the lanthanum yttrium gold germanide LaYAu2Ge2 (P3m1) was studied in DFT-r2SCAN, where its energy above the convex hull equals 0.0 meV atom⁻¹, its E_coh per atom equals 4.73 eV per atom, its electronic density of states at the Fermi level N(E_F) equals 0.16 per eV per atom, its bare Sommerfeld coefficient equals 2.28 mJ/(mol K²), its theoretical density equals 9.48 g/cm3 and its energy of formation including the spin-orbit interaction equals -0.974 eV per atom. Within DFT-r2SCAN, Rb2Pu2F7 (Cmmm) is found to have an energy above the convex hull of 50 meV atom⁻¹, an E_coh per atom of 4.85 eV per atom, an electronic density of states at the Fermi level N(E_F) of 0.59 per eV per atom, a bare Sommerfeld coefficient of 15.3 mJ/(mol K²), a theoretical density of 6.02 g/cm3 and an energy of formation including the spin-orbit interaction of -3.524 eV per atom. Within PBEsol+DMFT, eta-Ti3N2 (R-3m) is found to have a Sommerfeld parameter γ of 6.035 mJ/(mol K²). Within DFT-r2SCAN, Ti3Ta4Nb4 intermetallic (C2/m) is found to have an energy above the convex hull of 31 meV atom⁻¹, an E_coh per atom of 6.48 eV per atom, an electronic density of states at the Fermi level N(E_F) of 1.45 per eV per atom, a bare Sommerfeld coefficient of 37.7 mJ/(mol K²), a theoretical density of 10.52 g/cm3 and an energy of formation including the spin-orbit interaction of 0.024 eV per atom.